DFT results

We ran r2SCAN on W2MnB2 (Immm) and found that its states at the Fermi level is 0.46 per eV per atom. When electrons in the conduction band of FNaO₄SZn (No. 15) is calculated with HSE06 with spin–orbit coupling, the Seebeck coefficient at 600 K (doping 1e+18 per cm³) is -495 μV/K, the Seebeck coefficient at 600 K (doping 1e+19 per cm³) is -300 μV/K and the Seebeck coefficient at 600 K (doping 1e+20 per cm³) is -125 μV/K. We ran r2SCAN on IrMnP₂Sr (No. 119) and found that its mean Bader charge (Sr) is 1.45 e, its mean Bader charge (Mn) is 0.80 e, its mean Bader charge (Ir) is -0.64 e and its mean Bader charge (P) is -0.80 e. We ran HSE06 on Se substituting for N in amorphous Si–N–O (40 at.% Si, 40 at.% N and 20 at.% O) (remark: this method missed its lab check in oxides; a learned potential made the glass; only 3 of 6 sites gave a value) and found that its standard deviation over sites of the vertical level above valence band (charge +2 to +1) is 1.34 eV and its standard deviation over sites of the vertical level above valence band (charge 0 to +1) is 0.59 eV. When AuNb4P2S20 (C2/c) is calculated with r2SCAN+rVV10, the net spin moment (with spin-orbit coupling) is 1.00 μB per formula unit. When AgKSe₄TaTl (No. 23) (on the lattice of KTlInTaSe4) is calculated with DD-r2SCANH, the computed band gap is 2.55 eV. When CaS₅Sr₄ (No. 139) is calculated with r2SCAN+rVV10, the bulk over shear modulus is 1.50, the longitudinal sound speed is 5.51 km/s, the transverse sound speed is 3.28 km/s, the mean sound speed is 3.63 km/s, the Debye temperature is 363 K and the minimum lattice thermal conductivity is 0.76 W/(m K). When Cl₃La₂O (No. 12) is calculated with r2SCAN+rVV10 shifted to the HSE06 gap, the refractive index at 589 nm (at 11° from a) is 1.33, the refractive index at 589 nm (along b) is 2.98 and the refractive index at 589 nm (at 37° from c) is 3.54.